First-principles data

[PET-MAD-S 1.6 (machine-learned potential)] K₂CuI (Cmcm, orthorhombic): cell volume (16 atoms) = 632.9 Å³
[TM] FeIr₃ (Pm-3m, cubic) (remark: not the ground state; doubtful): unit-cell volume = 52.62 Å³, number of atoms in the cell = 4
[DFT-PBE] Mn₃CuC (Pm-3m, cubic): volume of the unit cell (Z = 1) = 57.80 Å³
[hybrid DFT (HSE06)] Pb₂HgSSe₂ (Imm2, orthorhombic): conventional cell volume (Z = 2) = 317.6 Å³